LiGe26Te27 in Fm-3m was studied in HSEsol, where its magnetic moment per formula unit equals 0.00 μB.

Ag(BF4)F in P4/n was studied in r2SCAN, where its magnetic moment equals 0.00 μB per formula unit.

Within r2SCAN, Hf3SnO7 in P21/c is found to have a total magnetization of 0.00 μB per formula unit.

Pb4MgO5 in I-4 was studied in r²SCAN+rVV10, where its magnetic moment equals 0.00 μB per formula unit.